| compound | symmetry | case | functional | remark | result | experiment |
|---|---|---|---|---|---|---|
| tetragonal Hf2PdCu3 intermetallic | P4mm | - | r2SCAN | metallic, and in good metals electrons carry most of the heat | Wiedemann–Franz estimate of κe at T = 300 K 25 W/(m·K); Pugh's ratio B/G 2.69; longitudinal acoustic velocity 4.45 km s⁻¹; transverse speed of sound 2.22 km s⁻¹; Debye-averaged speed of sound 2.49 km s⁻¹; Debye temperature (ΘD) 298 K; κ_min 0.80 W/(m·K) | - |
| orthorhombic V3Ru intermetallic | Immm | - | r2SCAN | metallic, and in good metals electrons carry most of the heat | Wiedemann–Franz estimate of κe at T = 300 K 74 W/(m·K); Pugh's ratio B/G 2.44; longitudinal acoustic velocity 6.80 km s⁻¹; transverse speed of sound 3.50 km s⁻¹; Debye-averaged speed of sound 3.92 km s⁻¹; Debye temperature (ΘD) 494 K; κ_min 1.4 W/(m·K) | - |
| trigonal nickel copper antimonide NiCuSb2 | P-3m1 | - | r2SCAN | metallic, and in good metals electrons carry most of the heat | Wiedemann–Franz estimate of κe at T = 300 K 80 W/(m·K); Pugh's ratio B/G 2.36; longitudinal acoustic velocity 4.38 km s⁻¹; transverse speed of sound 2.28 km s⁻¹; Debye-averaged speed of sound 2.55 km s⁻¹; Debye temperature (ΘD) 288 K; κ_min 0.72 W/(m·K) | - |
| orthorhombic titanium nickel arsenide TiNiAs | Pnma | - | r2SCAN | metallic, and in good metals electrons carry most of the heat | Wiedemann–Franz estimate of κe at T = 300 K 7.4 W/(m·K); Pugh's ratio B/G 2.46; longitudinal acoustic velocity 6.09 km s⁻¹; transverse speed of sound 3.13 km s⁻¹; Debye-averaged speed of sound 3.50 km s⁻¹; Debye temperature (ΘD) 437 K; κ_min 1.2 W/(m·K) | - |
| tetragonal Sc2ZrZn3 intermetallic | P4/mmm | - | r2SCAN | metallic, and in good metals electrons carry most of the heat | PBEsol Wiedemann-Franz electronic thermal conductivity κel at 300 K 15 W/(m·K); Pugh's ratio B/G 1.83; longitudinal acoustic velocity 5.28 km s⁻¹; transverse speed of sound 2.97 km s⁻¹; Debye-averaged speed of sound 3.30 km s⁻¹; Debye temperature (ΘD) 372 K; κ_min 0.90 W/(m·K) | - |
| tetragonal TiCo2Al3 intermetallic | P4/mmm | - | r2SCAN | metallic, and in good metals electrons carry most of the heat | Wiedemann–Franz estimate of κe at T = 300 K 52 W/(m·K); Pugh's ratio B/G 1.44; longitudinal acoustic velocity 7.34 km s⁻¹; transverse speed of sound 4.41 km s⁻¹; Debye-averaged speed of sound 4.88 km s⁻¹; Debye temperature (ΘD) 618 K; κ_min 1.6 W/(m·K) | - |
| monoclinic Sr2Mg3Pd2 intermetallic | C2/m | - | r2SCAN | metallic, and in good metals electrons carry most of the heat | Wiedemann–Franz estimate of κe at T = 300 K 43 W/(m·K); Pugh's ratio B/G 2.09; longitudinal acoustic velocity 3.97 km s⁻¹; transverse speed of sound 2.15 km s⁻¹; Debye-averaged speed of sound 2.39 km s⁻¹; Debye temperature (ΘD) 243 K; κ_min 0.53 W/(m·K) | - |
| Ru2ZrIn | Fm-3m | - | r2SCAN | metallic, and in good metals electrons carry most of the heat | Wiedemann–Franz estimate of κe at T = 300 K 26 W/(m·K); Pugh's ratio B/G 2.38; longitudinal acoustic velocity 5.41 km s⁻¹; transverse speed of sound 2.81 km s⁻¹; Debye-averaged speed of sound 3.14 km s⁻¹; Debye temperature (ΘD) 365 K; κ_min 0.94 W/(m·K) | - |
| tetragonal BaMg2AgZn intermetallic | I4mm | - | r2SCAN | metallic, and in good metals electrons carry most of the heat | Wiedemann–Franz estimate of κe at T = 300 K 32 W/(m·K); Pugh's ratio B/G 2.76; longitudinal acoustic velocity 3.46 km s⁻¹; transverse speed of sound 1.71 km s⁻¹; Debye-averaged speed of sound 1.92 km s⁻¹; Debye temperature (ΘD) 192 K; κ_min 0.43 W/(m·K) | - |
| D03-ordered Fe3Co | - | at 300 K | r2SCAN | metallic, and in good metals electrons carry most of the heat; the lattice part leaves out scattering by electrons, so may be too high | PBEsol Wiedemann-Franz electronic thermal conductivity κel at 300 K 130 W/(m·K); κph 89 W/(m·K); lattice thermal conductivity without isotope scattering 96 W/(m·K); κ_lat (grain size 100 nm) 54 W/(m·K); phonon thermal diffusivity 27 mm²/s; volumetric heat capacity at constant volume 3.25 MJ/(m³ K); heat-capacity-weighted relative anharmonic linewidth (% of phonon frequency) 0.20 | - |
| Zr2Zn2In | Cmmm | - | r2SCAN | metallic, and in good metals electrons carry most of the heat | Wiedemann–Franz estimate of κe at T = 300 K 20 W/(m·K); Pugh's ratio B/G 1.67; longitudinal acoustic velocity 5.12 km s⁻¹; transverse speed of sound 2.95 km s⁻¹; Debye-averaged speed of sound 3.28 km s⁻¹; Debye temperature (ΘD) 367 K; κ_min 0.87 W/(m·K) | - |
| Sc2Mg2Rh3 | R-3m | - | r2SCAN | metallic, and in good metals electrons carry most of the heat | Wiedemann–Franz estimate of κe at T = 300 K 59 W/(m·K); Pugh's ratio B/G 2.58; longitudinal acoustic velocity 5.05 km s⁻¹; transverse speed of sound 2.55 km s⁻¹; Debye-averaged speed of sound 2.86 km s⁻¹; Debye temperature (ΘD) 326 K; κ_min 0.83 W/(m·K) | - |
| orthorhombic Pd3Pt intermetallic | Cmmm | - | r2SCAN | metallic, and in good metals electrons carry most of the heat | Wiedemann–Franz estimate of κe at T = 300 K 66 W/(m·K); Pugh's ratio B/G 3.38; longitudinal acoustic velocity 4.47 km s⁻¹; transverse speed of sound 2.06 km s⁻¹; Debye-averaged speed of sound 2.32 km s⁻¹; Debye temperature (ΘD) 280 K; κ_min 0.78 W/(m·K) | - |
| tetragonal Cu2 In2 Ni1 Pd1 Zr2 | P-4m2 | - | r2SCAN | metallic, and in good metals electrons carry most of the heat | Wiedemann–Franz estimate of κe at T = 300 K 24 W/(m·K); Pugh's ratio B/G 2.77; longitudinal acoustic velocity 4.85 km s⁻¹; transverse speed of sound 2.40 km s⁻¹; Debye-averaged speed of sound 2.69 km s⁻¹; Debye temperature (ΘD) 315 K; κ_min 0.83 W/(m·K) | - |
| TiSiSb | P4/nmm | - | r2SCAN | metallic, and in good metals electrons carry most of the heat | Wiedemann–Franz estimate of κe at T = 300 K 30 W/(m·K); Pugh's ratio B/G 1.20; longitudinal acoustic velocity 6.36 km s⁻¹; transverse speed of sound 4.00 km s⁻¹; Debye-averaged speed of sound 4.40 km s⁻¹; Debye temperature (ΘD) 501 K; κ_min 1.2 W/(m·K) | - |
| orthorhombic lanthanum osmium boride LaOs2B2 | Fddd | - | r2SCAN | metallic, and in good metals electrons carry most of the heat | Wiedemann–Franz estimate of κe at T = 300 K 19 W/(m·K); Pugh's ratio B/G 2.99; longitudinal acoustic velocity 4.95 km s⁻¹; transverse speed of sound 2.38 km s⁻¹; Debye-averaged speed of sound 2.68 km s⁻¹; Debye temperature (ΘD) 321 K; κ_min 0.87 W/(m·K) | - |
| CuAu-type NiPt | - | at 300 K | r2SCAN | metallic, and in good metals electrons carry most of the heat; the lattice part leaves out scattering by electrons, so may be too high | PBEsol Wiedemann-Franz electronic thermal conductivity κel at 300 K 170 W/(m·K); κph ∥ a 7.4 W/(m·K); κL,b 7.4 W/(m·K); κ_lat (c axis) 5.2 W/(m·K) | - |
| hexagonal LaPd2Al intermetallic | P6_3/mmc | - | r2SCAN | metallic, and in good metals electrons carry most of the heat | Wiedemann–Franz estimate of κe at T = 300 K 37 W/(m·K); Pugh's ratio B/G 2.81; longitudinal acoustic velocity 4.20 km s⁻¹; transverse speed of sound 2.07 km s⁻¹; Debye-averaged speed of sound 2.32 km s⁻¹; Debye temperature (ΘD) 251 K; κ_min 0.61 W/(m·K) | - |
| tetragonal barium cobalt silicide BaCo2Si2 | I4/mmm | - | r2SCAN | metallic, and in good metals electrons carry most of the heat | PBEsol Wiedemann-Franz electronic thermal conductivity κel at 300 K 37 W/(m·K); Pugh's ratio B/G 1.46; longitudinal acoustic velocity 5.19 km s⁻¹; transverse speed of sound 3.11 km s⁻¹; Debye-averaged speed of sound 3.44 km s⁻¹; Debye temperature (ΘD) 386 K; κ_min 0.90 W/(m·K) | - |
| tetragonal CaScPd2 intermetallic | P4/mmm | - | r2SCAN | metallic, and in good metals electrons carry most of the heat | PBEsol Wiedemann-Franz electronic thermal conductivity κel at 300 K 83 W/(m·K); Pugh's ratio B/G 2.53; longitudinal acoustic velocity 4.40 km s⁻¹; transverse speed of sound 2.24 km s⁻¹; Debye-averaged speed of sound 2.51 km s⁻¹; Debye temperature (ΘD) 276 K; κ_min 0.68 W/(m·K) | - |
| hexagonal CaNiAl9 intermetallic | P6_3/mmc | - | r2SCAN | metallic, and in good metals electrons carry most of the heat | Wiedemann–Franz estimate of κe at T = 300 K 45 W/(m·K); Pugh's ratio B/G 2.00; longitudinal acoustic velocity 6.74 km s⁻¹; transverse speed of sound 3.69 km s⁻¹; Debye-averaged speed of sound 4.12 km s⁻¹; Debye temperature (ΘD) 471 K; κ_min 1.2 W/(m·K) | - |
| tetragonal PtCu6Zn intermetallic | P4/mmm | - | r2SCAN | metallic, and in good metals electrons carry most of the heat | Wiedemann–Franz estimate of κe at T = 300 K 150 W/(m·K); Pugh's ratio B/G 3.00; longitudinal acoustic velocity 4.74 km s⁻¹; transverse speed of sound 2.28 km s⁻¹; Debye-averaged speed of sound 2.56 km s⁻¹; Debye temperature (ΘD) 331 K; κ_min 0.98 W/(m·K) | - |
| tetragonal pentamolybdenum trisilicide | I4/mcm | at 300 K | r2SCAN | metallic, and in good metals electrons carry most of the heat; the lattice part leaves out scattering by electrons, so may be too high | Wiedemann–Franz estimate of κe at T = 300 K 17 W/(m·K); κph 15 W/(m·K); lattice thermal conductivity without isotope scattering 16 W/(m·K); κ_lat (grain size 100 nm) 8.5 W/(m·K); phonon thermal diffusivity 5.8 mm²/s; volumetric heat capacity at constant volume 2.57 MJ/(m³ K); heat-capacity-weighted relative anharmonic linewidth (% of phonon frequency) 0.59 | thermal conductivity 21.8 W/(m K) (293 K) |
| orthorhombic yttrium iridium silicide YIrSi | Pnma | - | r2SCAN | metallic, and in good metals electrons carry most of the heat | Wiedemann–Franz estimate of κe at T = 300 K 13 W/(m·K); Pugh's ratio B/G 1.90; longitudinal acoustic velocity 5.20 km s⁻¹; transverse speed of sound 2.89 km s⁻¹; Debye-averaged speed of sound 3.22 km s⁻¹; Debye temperature (ΘD) 367 K; κ_min 0.89 W/(m·K) | - |
| Sc2SnN | R-3m | - | r2SCAN | metallic, and in good metals electrons carry most of the heat | Wiedemann–Franz estimate of κe at T = 300 K 42 W/(m·K); Pugh's ratio B/G 1.54; longitudinal acoustic velocity 6.30 km s⁻¹; transverse speed of sound 3.72 km s⁻¹; Debye-averaged speed of sound 4.12 km s⁻¹; Debye temperature (ΘD) 477 K; κ_min 1.2 W/(m·K) | - |
| hexagonal magnesium vanadium gallium carbide MgV4GaC2 | P-6m2 | - | r2SCAN | metallic, and in good metals electrons carry most of the heat | Wiedemann–Franz estimate of κe at T = 300 K 17 W/(m·K); Pugh's ratio B/G 1.39; longitudinal acoustic velocity 7.39 km s⁻¹; transverse speed of sound 4.48 km s⁻¹; Debye-averaged speed of sound 4.95 km s⁻¹; Debye temperature (ΘD) 635 K; κ_min 1.7 W/(m·K) | - |
| rhombohedral ordered Hf0.25Zr0.75N | R-3m | - | r2SCAN | metallic, and in good metals electrons carry most of the heat | Wiedemann–Franz estimate of κe at T = 300 K 43 W/(m·K); Pugh's ratio B/G 1.67; longitudinal acoustic velocity 7.38 km s⁻¹; transverse speed of sound 4.26 km s⁻¹; Debye-averaged speed of sound 4.73 km s⁻¹; Debye temperature (ΘD) 616 K; κ_min 1.7 W/(m·K) | - |
| PdSn | Pnma | at 300 K | r2SCAN | metallic, and in good metals electrons carry most of the heat; the lattice part leaves out scattering by electrons, so may be too high | Wiedemann–Franz estimate of κe at T = 300 K 61 W/(m·K); κph ∥ a 3.8 W/(m·K); κL,b 2.9 W/(m·K); κ_lat (c axis) 2.6 W/(m·K) | - |
| tetragonal Sc4RuAg3 intermetallic | P4/mmm | - | r2SCAN | metallic, and in good metals electrons carry most of the heat | Wiedemann–Franz estimate of κe at T = 300 K 39 W/(m·K); Pugh's ratio B/G 2.61; longitudinal acoustic velocity 4.78 km s⁻¹; transverse speed of sound 2.41 km s⁻¹; Debye-averaged speed of sound 2.70 km s⁻¹; Debye temperature (ΘD) 301 K; κ_min 0.75 W/(m·K) | - |
| orthorhombic strontium copper germanide Sr3Cu4Ge4 | Immm | - | r2SCAN | metallic, and in good metals electrons carry most of the heat | Wiedemann–Franz estimate of κe at T = 300 K 23 W/(m·K); Pugh's ratio B/G 1.83; longitudinal acoustic velocity 4.48 km s⁻¹; transverse speed of sound 2.52 km s⁻¹; Debye-averaged speed of sound 2.80 km s⁻¹; Debye temperature (ΘD) 303 K; κ_min 0.70 W/(m·K) | - |
| indium antimonide-IV | Cmcm | at 300 K | r2SCAN+rVV10 | metallic, and in good metals electrons carry most of the heat; the lattice part leaves out scattering by electrons, so may be too high | charge-carrier thermal conductivity LσT at 300 K calculated with r²SCAN 26 W/(m·K); κph ∥ a 3.1 W/(m·K); κL,b 1.8 W/(m·K); κ_lat (c axis) 0.54 W/(m·K) | InSb (F-43m): thermal conductivity 0.166 W/(cm K) (300 K, lattice part), thermal conductivity 0.18 W/(cm K) (300 K) |